Within r²SCAN+rVV10, Rb2CuVCl6 [C2/m] is found to have a total magnetic moment of 0.00 μB per formula unit. UO2(SeO3) [P21/m] was studied in HSE06+D3, where its total spin moment per formula unit equals 0.00 μB. monoclinic Mo10O27 [P2/m, #10] was studied in r²SCAN+U, where its total spin moment equals 0.39 μB/formula unit. orthorhombic NaReH8 [Amm2, #38] was studied in r²SCAN, where its net magnetic moment per f.u. equals 0.00 Bohr magnetons. triclinic La3YSi4O14 [P1, #1] was studied in r²SCAN, where its total magnetic moment equals 0.00 μB/formula unit. cubic LiCo2Ge [Fm-3m, #225] was studied in r²SCAN, where its net magnetic moment equals 0.00 μB/formula unit. Within r²SCAN, InHfF6 [Fm-3m] is found to have a magnetic moment of 0.00 μB per formula unit. Within HSE, tetragonal Mn2AgSnTe4 [I-42m, #121] is found to have a net magnetisation of 0.00 μB per formula unit. Within r²SCAN, tetragonal CaPb2Cd5O8 [I4/mmm, #139] is found to have a net moment of 0.00 μB/formula unit. Within r²SCAN, orthorhombic Hf4O [Cmce, #64] is found to have a magnetic moment per formula unit of 0.00 μB. cubic Ti2Co3CuGa2 [Pn-3m, #224] was studied in r²SCAN, where its total spin moment equals 0.00 μB per formula unit. monoclinic Dy2MgHfO6 [P2_1/c, #14] was studied in r²SCAN (remark: 4f moments left out), where its total spin moment per formula unit equals 0.00 μB.